tetragonal barium strontium tin nitride BaSrSn$_{2}$N$_{4}$ (I$\bar{4}$, #82) by PBEsol+D3(BJ)-ATM (remark: doubtful) → average high-frequency dielectric constant 6.818, direction-averaged n(0) 2.611
tetragonal Cs$_{2}$Na$_{2}$Mg$_{4}$As$_{3}$P (I4mm, #107) by PBEsol (remark: doubtful) → average high-frequency dielectric constant 7.364, direction-averaged n(0) 2.714
orthorhombic Rb$_{2}$CdI$_{3}$Cl (Immm, #71) by PBEsol → average high-frequency dielectric constant 3.702, direction-averaged n(0) 1.924
tetragonal rubidium cadmium zirconium oxide Rb$_{2}$CdZrO$_{4}$ (I$\bar{4}$, #82) by r2SCAN → average high-frequency dielectric constant 3.107, direction-averaged n(0) 1.763, extraordinary minus ordinary refractive index -0.043
rhombohedral potassium gold phosphide K$_{5}$AuP$_{2}$ (R$\bar{3}$m, #166) by PBEsol (remark: doubtful) → average high-frequency dielectric constant 6.116, direction-averaged n(0) 2.473
orthorhombic Al$_{5}$As$_{3}$Sb$_{2}$ (Imm2, #44) by PBEsol (remark: doubtful) → average high-frequency dielectric constant 10.73, average κ$_{L}$ at room temperature 26.19 W m⁻¹ K⁻¹, lattice thermal conductivity (κ$_{xx}$ + κ$_{yy}$ + κ$_{zz}$)/3 at room temperature with one isotope per element 26.46 W m⁻¹ K⁻¹, direction-averaged n(0) 3.276
2H-NiBaO3 (P63/mmc, no. 194) by PBEsol (remark: doubtful) → average high-frequency dielectric constant 6.459, direction-averaged n(0) 2.542
tetragonal lead tantalum oxide PbTa$_{2}$O$_{6}$ (P4/mmm, #123) by PBEsol → average high-frequency dielectric constant 6.126, direction-averaged n(0) 2.475, extraordinary minus ordinary refractive index -0.068